Computed values

r2SCAN + spin-orbit coupling gives YAgSeS (Cmm2) an energy separation of the spin-split valence bands of 0.00 meV, a k-linear spin-splitting coefficient of the valence band of 0.07 eV Å, a CB spin splitting of 0.00 meV and a linear spin-splitting coefficient of the conduction band of 0.07 eV Å.
r2SCAN + spin-orbit coupling predicts that CH6LiN5O5 (P21/c) has an energy separation of the spin-split valence bands of 0.00 meV, a k-linear spin-splitting coefficient of the valence band of 0.00 eV Å, a CB spin splitting of 0.00 meV and a linear spin-splitting coefficient of the conduction band of 0.00 eV Å.
r2SCAN + spin-orbit coupling predicts that perovskite SrTaO2N (I4/mcm) has an energy separation of the spin-split valence bands of 0.00 meV, a k-linear spin-splitting coefficient of the valence band of 0.00 eV Å, a conduction-band split-off energy of 0.35 eV, a CB spin splitting of 0.00 meV and a linear spin-splitting coefficient of the conduction band of 0.00 eV Å.
r2SCAN + spin-orbit coupling predicts that KLi2SrH5 (P4/mmm) has an energy separation of the spin-split valence bands of 0.00 meV, a k-linear spin-splitting coefficient of the valence band of 0.00 eV Å, a CB spin splitting of 0.00 meV and a linear spin-splitting coefficient of the conduction band of 0.00 eV Å.
r2SCAN + spin-orbit coupling predicts that NaH5P2O6 (Cc) has an energy separation of the spin-split valence bands of 0.00 meV and a CB spin splitting of 0.00 meV.
r2SCAN + spin-orbit coupling predicts that ZnBeSi2N4 (I-4) has an energy separation of the spin-split valence bands of 1 meV and a CB spin splitting of 0.00 meV.
r2SCAN + spin-orbit coupling predicts that BaZr4N6 (Cmcm) has an energy separation of the spin-split valence bands of 0.00 meV, a k-linear spin-splitting coefficient of the valence band of 0.00 eV Å, a CB spin splitting of 0.00 meV and a linear spin-splitting coefficient of the conduction band of 0.00 eV Å.
r2SCAN + spin-orbit coupling predicts that RbLiZnO2 (I-4m2) has an energy separation of the spin-split valence bands of 5 meV and a CB spin splitting of 0.00 meV.
r2SCAN + spin-orbit coupling predicts that Cs4HBr2Cl (P2/m) has an energy separation of the spin-split valence bands of 0.00 meV, a k-linear spin-splitting coefficient of the valence band of 0.00 eV Å, a CB spin splitting of 0.00 meV and a linear spin-splitting coefficient of the conduction band of 0.00 eV Å.
r2SCAN + spin-orbit coupling predicts that Cs2Ce(PO4)2 (P-3m1) has an energy separation of the spin-split valence bands of 0.00 meV, a k-linear spin-splitting coefficient of the valence band of 0.00 eV Å, a CB spin splitting of 0.00 meV and a linear spin-splitting coefficient of the conduction band of 0.00 eV Å.
r2SCAN + spin-orbit coupling gives Ag9AlS6 (P1) an energy separation of the spin-split valence bands of 33 meV, a CB spin splitting of 0.00 meV and a linear spin-splitting coefficient of the conduction band of 0.13 eV Å.
r2SCAN + spin-orbit coupling gives Rb3Na2Cl3F2 (I4/mmm) an energy separation of the spin-split valence bands of 0.00 meV, a k-linear spin-splitting coefficient of the valence band of 0.00 eV Å, a CB spin splitting of 0.00 meV and a linear spin-splitting coefficient of the conduction band of 0.00 eV Å.